DFT results

Experiment gives YbCl2 (Pbca) a formation enthalpy of -191.1 kcal/mol (298 K). ytterbium dichloride (YbCl2) (Pbca) was studied in r²SCAN+rVV10, corrected for spin-orbit coupling, where its energy of formation equals -2.7 eV per atom.